DFT results

formula; space group; theory; remark; isotropically averaged linear thermal expansion coefficient (TEC) at 300 K [10⁻⁶/K]; average Grüneisen parameter at 300 K
ordered Ca0.5Ba0.5TiO3; Amm2, no. 38; r2SCAN; doubtful: two programs disagree under PBEsol; 6.812; 0.501